First-principles data

Calculations on EuC2 (C2/c) with r²SCAN yield an electric field gradient V_zz at Eu of 7.33 ×10²¹ V/m², an asymmetry parameter of the electric field gradient at Eu of 0.36, a size of the Eu NMR quadrupolar coupling C_Q of 160 MHz, a maximum europium nuclear quadrupole resonance (NQR) frequency of 46.9 MHz, an electric field gradient V_zz at C of -6.65 ×10²¹ V/m² and an asymmetry parameter of the electric field gradient at C of 0.03. With r2SCAN+SOC, we obtain for SnFeMg14 (P-6m2) a magnetocrystalline anisotropy K of 0.26 MJ/m³, a magneto-crystalline anisotropy energy E_MCA of 0.55 meV per magnetic atom and a spin part of the magnetisation of 0.10 T. With r2SCAN+U, we obtain for VMg3O4 (Pm-3m) a stiffness coefficient c11 of 344 GPa, a stiffness coefficient c12 of 85.5 GPa and a stiffness coefficient c44 of 127 GPa. Calculations on NpMnNa2Cl8 (P2/m) with r2SCAN+U+rVV10 yield a magnetization M of 0.7 μB per atom. Calculations on Fe7Ir (Im-3m) with r²SCAN yield a density of 9.89 g/cc, an energy relative to the most stable decomposition products of -5 meV atom⁻¹, an atomisation energy per atom of 5.07 eV/atom and a density of states at the Fermi level of 0.72 per eV per atom. With RPA@r2SCAN, we obtain for WCd3N4 (I-42m) (remark: doubtful: it includes the strain energy of another functional's geometry) a formation energy of 0.0 eV/atom. With r2SCAN and r2SCAN+rVV10, we obtain for Cd2SeS (P-4m2) (remark: signs depend on the cell's orientation) a r51^ion of -0.98 pm/V and a r13^ion of -0.97 pm/V. With r2SCAN+rVV10, we obtain for BiCsN (C2/m) an unscreened free-carrier plasma energy ħω_p of 1.34 eV, a minimum Drude plasma frequency over polarization directions of 1.06 eV, an energy of the lowest plasmon mode of 9.83 eV, a solar absorptance α_s (opaque) of 66 %, a light transmittance τ_v of a 10 nm layer of 53 % and a hyperbolic spectral bandwidth Δ(ħω) of 0.00 eV.